First-principles data

Within MACE-MPA-0 (machine-learned potential), AgAlTi2O6 in P4/mmm is found to have a unit cell volume (Z = 1) of 112.8 Å³ and a volume per atom of 11.28 Å³.
Within r2SCAN, Al3 B1 In1 P5 in Cm is found to have a unit cell volume of 388.1 Å³, a number of atoms in the cell of 20 and a volume per atom of 19.41 Å³.
Within r2SCAN, BaVN2 in P4/nmm is found to have a unit-cell volume of 123.8 Å³, a number of formula units Z of 2 and a volume per atom of 15.48 Å³.
Within r2SCAN, Rh1 Ti1 Zn1 in Cmcm is found to have a unit cell volume (12 atoms) of 178.9 Å³ and a volume per atom of 14.91 Å³.
Within r2SCAN, Cd1 Cs2 O6 Se2 in R-3m is found to have a unit cell volume (hexagonal axes, Z = 3) of 619.1 Å³.
Within HSE06, ordered CuTe0.5Se1.5 in Cc is found to have a unit-cell volume of 567.9 Å³ and a number of atoms in the cell of 24.
LuUO4 in R-3m was studied in r2SCAN+U, where its volume of the conventional unit cell (hexagonal axes, Z = 3) equals 225.4 Å³.
As2 Fe1 V1 in Pmc2_1 was studied in r2SCAN, where its unit cell volume (Z = 2) equals 124.0 Å³.
Within r2SCAN+U, Mn3 O4 Sr1 in Cc is found to have a volume of the unit cell of 449.6 Å³ and a number of formula units Z of 4.
Within PET-OMat-S (machine-learned potential), Al7 As5 Sb2 in R3m is found to have a volume of the conventional unit cell (hexagonal axes) of 1065 Å³ and a number of atoms in the cell of 42.
Al1 Ga1 N2 in P3m1 was studied in r2SCAN, where its volume of the unit cell equals 44.32 Å³ and its number of formula units Z equals 1.
Within PET-MAD-S 1.6 (machine-learned potential), marcasite-type FeSe2 in Pnnm is found to have a conventional cell volume of 99.24 Å³, a number of atoms in the cell of 6 and a volume per atom of 16.54 Å³.